Formula & Symmetry & Functional & Result \\
\hline
BaMg2PAs & P3m1 & DFT (PBEsol) & volume of the conventional unit cell (Z = 1) 127.5 Å³ \\
InSiTe$_3$ & C2/m & r2SCAN+D3(BJ) & cell volume V (20 atoms) 632.8 Å³ \\
LiLuS2 & R-3m & r2SCAN meta-GGA & volume of the conventional unit cell (hexagonal axes, 12 atoms) 232.0 Å³ \\
Ga2NP & Pmn21 & PET-OMat-S (machine-learned potential) & unit cell volume (8 atoms) 126.9 Å³ \\
wurtzite InP & P6$_3$mc & GFN1-xTB (tight binding) & unit cell volume (4 atoms) 106.8 Å³; volume per atom 26.70 Å³ \\
LaAu6Si2 & P4/mmm & HSE06 hybrid DFT & unit-cell volume 167.8 Å³; number of formula units Z 1 \\
Sn$_3$GeTe$_4$ & Pm & r2SCAN+rVV10 & cell volume 250.2 Å³; number of atoms in the cell 8; volume per atom 31.27 Å³ \\
TiPd$_2$Cu & P4/mmm & r2SCAN meta-GGA & cell volume V (Z = 1) 57.36 Å³ \\
RbAlVO$_4$ & Cm & PBE+U & unit-cell volume 496.2 Å³; number of formula units Z 4 \\
Li4OI2 & I4/mmm & r2SCAN meta-GGA & volume of the conventional unit cell (14 atoms) 266.2 Å³ \\
sulvanite-type Cu3NbS4 & P-43m & MACE-MPA-0 (machine-learned potential) & cell volume V 170.8 Å³; number of formula units Z 1 \\
Sm$_2$GeO$_5$ & C2/c & r2SCAN meta-GGA & cell volume V 949.8 Å³; number of formula units Z 8 \\
MnOsAl & P4/nmm & HSE12 & volume of the conventional unit cell (6 atoms) 74.61 Å³ \\
Cs$_2$LuInCl$_6$ & Fm$\bar{3}$m & r2SCAN meta-GGA & unit cell volume (40 atoms) 1406 Å³ \\
TaFeB$_3$ & Cmcm & DFT (PBE) & cell volume (Z = 4) 175.2 Å³ \\
NbRh & P2/m & r2SCAN meta-GGA & cell volume 94.06 Å³; number of atoms in the cell 6 \\
CsNaTlBi & R3m & r2SCAN meta-GGA & unit cell volume (hexagonal axes) 505.5 Å³; number of atoms in the cell 12 \\
Rb$_2$PdAs$_2$ & Cmcm & r2SCAN+rVV10 & conventional cell volume 599.6 Å³; number of formula units Z 4 \\
TaNbC$_2$ & P$\bar{6}$m2 & DFT-LDA & volume of the unit cell 50.92 Å³; number of formula units Z 1 \\
ScPt$_2$Ga & I4/mmm & rev-vdW-DF2 & unit cell volume (8 atoms) 127.0 Å³ \\
CsLaZnTe3 & Cmcm & r2SCAN meta-GGA & unit-cell volume (Z = 4) 954.0 Å³ \\
Ba$_2$MgCdAu$_4$Zn$_4$ & C2/m & HISS & conventional cell volume 553.1 Å³; number of formula units Z 2 \\
RuAs$_3$O$_9$ & P$\bar{1}$ & r2SCAN meta-GGA & unit-cell volume 412.1 Å³; number of formula units Z 2 \\
NbO(PO4) & C2/m & r2SCAN meta-GGA & cell volume (Z = 4) 372.4 Å³ \\
PbSnGe$_2$Te$_4$ & Cm & r2SCAN+rVV10 & unit cell volume 481.6 Å³; number of formula units Z 2; volume per atom 30.10 Å³ \\
BaIr$_2$P$_2$ & I4/mmm & optB86b-vdW & volume of the unit cell 197.3 Å³; number of atoms in the cell 10 \\
Lu & P63/mmc & DFT (PBE) & cell volume (2 atoms) 58.20 Å³; volume per atom 29.10 Å³ \\
LaBi$_3$Ge$_3$Se$_9$S$_3$ & R3c & r2SCAN meta-GGA & cell volume V (hexagonal axes) 2986 Å³; number of formula units Z 6 \\
ZrAgGe & I4/mmm & r2SCAN meta-GGA & cell volume V (Z = 4) 221.7 Å³ \\
Cr$_4$SnSe$_8$ & F$\bar{4}$3m & r2SCAN meta-GGA & volume of the conventional unit cell 1216 Å³; number of formula units Z 4; volume per atom 23.39 Å³ \\
Cr$_2$Co & Fd$\bar{3}$m & DFT-LDA & unit cell volume 258.7 Å³; number of atoms in the cell 24; volume per atom 10.78 Å³ \\
K$_2$CrOCl$_5$ & Cm & HSE06 hybrid DFT & unit cell volume (Z = 2) 503.3 Å³ \\